| Formula | Space group | Functional | Result |
|---|---|---|---|
| ZrTaSi2 | P4/mmm | r²SCAN+rVV10 | unit cell volume 72.12 Å³; number of atoms in the cell 4 |
| Hf3O | R-3c, No. 167 | r2SCAN meta-GGA | unit cell volume (hexagonal axes) 411.3 Å³; number of atoms in the cell 24; volume per atom 17.14 Å³ |